Computed values

With PET-OMat-S (machine-learned potential), we obtain for TaScH₂ in Pmmm a unit cell volume (4 atoms) of 45.81 Å³ and a volume per atom of 11.45 Å³.
With DFT-HSE06, we obtain for Pt₃NiSi₈ in Pm3̄m a unit cell volume of 181.9 Å³ and a number of formula units Z of 1.
With rev-vdW-DF2, we obtain for RuWVTa in P4mm a unit cell volume (Z = 1) of 60.48 Å³.
With rev-vdW-DF2, we obtain for Ni₃RuY₄ in P4/mmm a unit cell volume (Z = 1) of 152.2 Å³.
With DFT-r2SCAN, we obtain for MnAgF₅ in C2/c a unit cell volume of 388.1 Å³ and a number of formula units Z of 4.
Calculations on NbSr₃LiO₆ in R3̄c with SevenNet-l3i5 (machine-learned potential) yield a unit cell volume (hexagonal axes) of 962.8 Å³ and a number of formula units Z of 6.
Calculations on Sr2IrO4 in I41/acd with DFT-r2SCAN yield a unit cell volume (Z = 8) of 777.3 Å³ and a volume per atom of 13.88 Å³.
Calculations on C5SiN8 in I-4 with DFT-PBEsol yield a unit cell volume (28 atoms) of 178.2 Å³.
Calculations on HfAg₃NaS₄ in P4̄2m with DFT-r2SCAN yield a unit cell volume (Z = 1) of 223.8 Å³.
Calculations on antifluorite sodium sulfide with DFT-r2SCAN yield a unit cell volume of 275.9 Å³ and a number of atoms in the cell of 12.
With rigid-ion Morse (force field), we obtain for ZrO₂ (zirconia) in P4₂/nmc (remark: doubtful) a unit cell volume (6 atoms) of 66.05 Å³.
Calculations on MnGe₃S₄ in Pmmm with MACE-MPA-0 (machine-learned potential) (remark: not the ground state) yield a unit cell volume (Z = 1) of 156.4 Å³.
Calculations on Ni₃SiBi₂ in P6₃/mmc with DFT-r2SCAN yield a unit cell volume of 218.3 Å³ and a number of formula units Z of 2.
With DFT-PBE, we obtain for Pt2Ge in P63/mmc a unit cell volume of 96.14 Å³ and a number of formula units Z of 2.
With r²SCAN+rVV10, we obtain for Rh₅Sc in Cmmm a unit cell volume of 172.0 Å³ and a number of atoms in the cell of 12.
Calculations on MoVHf₂N₄ in P4mm with DFT-PBE (remark: not the ground state) yield a unit cell volume of 86.38 Å³ and a number of atoms in the cell of 8.
With GFN1-xTB (tight binding), we obtain for Ge11C in P3m1 a unit cell volume of 268.9 Å³ and a number of formula units Z of 1.
With PET-OMat-S (machine-learned potential), we obtain for Ga₂In₃P₂As₃ in Imm2 a unit cell volume of 519.5 Å³, a number of atoms in the cell of 20 and a volume per atom of 25.98 Å³.
Calculations on Pt₄Fe₂Cr in I4/mmm with DFT-r2SCAN yield a unit cell volume (Z = 2) of 201.0 Å³.
Calculations on IrPt₂CsSe₆ in P3̄1m with r²SCAN+rVV10 yield a unit cell volume of 301.5 Å³ and a number of atoms in the cell of 10.
With DFT-r2SCAN, we obtain for Co₂Mn₂Th₃Si₄ in Immm a unit cell volume of 407.9 Å³, a number of atoms in the cell of 22 and a volume per atom of 18.54 Å³.
Calculations on In₂Au₃ in Fddd with DFT-r2SCAN yield a unit cell volume of 854.0 Å³, a number of atoms in the cell of 40 and a volume per atom of 21.35 Å³.
With DFT-r2SCAN, we obtain for Ca2Th4P5 in P-3m1 a unit cell volume of 301.7 Å³, a number of formula units Z of 1 and a volume per atom of 27.43 Å³.
With DFT-PBE, we obtain for ordered CdS₀.₂₅Te₀.₇₅ in Pm a unit cell volume (8 atoms) of 263.7 Å³.